r2SCAN+rVV10 run on amorphous 68.5HfO2–19.1TiO2–6.7Nb2O5–5.6Ta2O5 (mol%) (remark: a learned potential made the glass) finished: density = 7.811 g/cm3, E = 138.206 GPa, mean coordination of the cations = 6.187, bond length (mean) = 2.055 Å, energy of formation ΔE_f = -3.470 eV per atom
r²SCAN run on monoclinic ScMnMg3N4 (Cm) finished: density = 3.40 g/cm3, energy relative to competing phases = 121 meV/atom, cohesive energy per atom = 4.54 eV per atom
r²SCAN run on W65Al19Ni16 amorphous alloy (remark: a learned potential made the glass; some cells are partly ordered) finished: density = 14.8 g/cm3
r2SCANh run on monoclinic Al6Ga16In8MgTeO48 (C2), non-spin-polarized finished: density = 5.77 g/cm3
r²SCAN run on trigonal ordered NbW0.5Mo0.5Co4 (P3m1) (remark: doubtful: a missing or small moment may come from starting with too little spin, or none) finished: density = 10.76 g/cm3, average nearest-neighbor distance ⟨d_NN⟩ = 2.446 Å, lattice constant a = 4.670 Å, length of lattice vector c = 7.659 Å, average distance from the Nb site to its 16 nearest neighbors = 2.792 Å
r²SCAN run on tetragonal ThSiTe (I4/mmm) finished: density = 7.97 g/cm3, energy relative to competing phases = 32 meV/atom, cohesive energy per atom = 5.30 eV per atom, DOS at E_F = 0.20 per eV per atom [measured: ThSiTe (tetragonal, P4/nmm): density 7.97 g/cm³ (powder, directly measured)]
r2SCAN+rVV10 run on a-As39Ge6Te55 (remark: a learned potential made the glass) finished: density = 5.336 g/cm3, E = 20.636 GPa, average CN = 2.573, bond length (mean) = 2.640 Å, energy of formation ΔE_f = 0.104 eV per atom
r2SCAN+rVV10 run on amorphous In73Al13Sn8Ga6 oxide (remark: a learned potential made the glass) finished: density = 6.392 g/cm3, E = 116.745 GPa, mean coordination of the cations = 5.434, bond length (mean) = 2.099 Å, energy of formation ΔE_f = -1.979 eV per atom
r²SCAN run on tetragonal TaRuO4 (I4_1md) finished: density = 8.540 g/cm3, average nearest-neighbor distance ⟨d_NN⟩ = 1.968 Å, lattice constant a = 6.761 Å, length of lattice vector c = 5.887 Å, average distance from the Ru site to its 6 nearest neighbors = 2.030 Å
r2SCAN+rVV10 run on amorphous Ge38S36Te26 (remark: a learned potential made the glass) finished: density = 4.157 g/cm3, E = 24.229 GPa, average CN = 2.763, bond length (mean) = 2.431 Å, energy of formation ΔE_f = -0.128 eV per atom
r²SCAN run on Zr73W27 amorphous alloy (remark: a learned potential made the glass) finished: density = 9.071 g/cm3, average CN = 12.493, bond length (mean) = 3.127 Å, energy of formation ΔE_f = 0.203 eV per atom
r²SCAN run on SmMgAu (P-62m) finished: density = 8.77 g/cm3, energy relative to competing phases = -39 meV/atom, DOS at E_F = 0.73 per eV per atom
r²SCAN run on rhombohedral Al16Y6Gd6Si3O48 (R3) finished: density = 5.23 g/cm3, energy relative to competing phases = 31 meV/atom, cohesive energy per atom = 6.74 eV per atom
r2SCAN+rVV10 run on amorphous 26.8Ta2O5–37.9ZrO2–31.4HfO2–3.9Y2O3 (mol%) (remark: a learned potential made the glass) finished: density = 7.599 g/cm3, E = 126.530 GPa, mean coordination of the cations = 6.333, bond length (mean) = 2.088 Å, energy of formation ΔE_f = -3.416 eV per atom
r²SCAN run on cubic Al2Ti6C (Fm-3m) finished: density = 4.21 g/cm3, energy relative to competing phases = 48 meV/atom, cohesive energy per atom = 5.21 eV per atom, DOS at E_F = 1.16 per eV per atom
r²SCAN run on tetragonal Ti2Bi2La2O3 (I4/mmm) finished: density = 7.64 g/cm3, energy relative to competing phases = 11 meV/atom, cohesive energy per atom = 5.71 eV per atom, DOS at E_F = 0.04 per eV per atom